Simulation summary

[r2SCAN with HSE06 band edges] BaSiF6 (barium hexafluorosilicate) (No. 166), point defect Al_Si (remark: further charges may be stable): zero phonon line (electron capture at charge 0) = 7.53 eV, relaxation energy (electron capture at charge 0) = 2.50 eV, mean phonon energy (electron capture at charge 0) = 59 meV, lower bound on the Huang Rhys factor (electron capture at charge 0) = 42.1, classical barrier to nonradiative capture (electron capture at charge 0) = 2.54 eV, emission peak if radiative (electron capture at charge 0) = 5.04 eV
[DFT (r2SCAN)] Co1 Fe2 (No. 164), +2.4% biaxial strain parallel to (0001): net magnetic moment = 2.47 μB/atom
[DFT (r2SCAN)] Ag3 Al4 Ba2 Zn1 (No. 115): electrons per atom (filled shells, Al 3p) = 2.7, band centre from the Fermi level (filled shells, Al 3p) = -2.16 eV
[DFT-LDA] Ge1 Se1 Sn1 Te1 (No. 6), two-dimensional crystal, 1 monolayer: cleavage energy = 0.53 J/m2
[DFT (r2SCAN)] ScCo4In (F-43m): magnetisation = 0.90 T, spin polarisation at Fermi level = -60 %
[DFT (r2SCAN)] Ca1 Cu1 F1 Te1 (No. 129): energy above hull = 49 meV/atom, cohesive energy = 4.33 eV/atom, density = 5.52 g/cm³, formation energy with spin-orbit coupling = -2.047 eV/atom
[evGW0@r2SCAN] Ca3 O9 Ti2 Zr1 (No. 164): computed smallest direct gap = 4.654 eV
[DFT (PBEsol)] Fe2 Ga1 La1 (No. 194), ferromagnetic: net magnetic moment = 0.49 μB/atom